DFT results

the Ti-Ru-Pd compound Ti4RuPd (space group P4/mmm) was studied in r2SCAN meta-GGA, where its unit-cell volume equals 92.94 Å³ and its number of formula units Z equals 1. the hafnium tantalum silicide HfTaSi2 (space group Pmmm) was studied in DFT (PBEsol), where its unit-cell volume equals 64.67 Å³ and its number of formula units Z equals 1. the cobalt nickel silicide CoNi2Si6 (space group I4/mmm) was studied in PET-OMAD-S (machine-learned potential), where its unit-cell volume (Z = 2) equals 229.8 Å³. MgH2MoO5 (space group P-1) was studied in DFT (PBEsol), where its unit-cell volume (18 atoms) equals 211.6 Å³.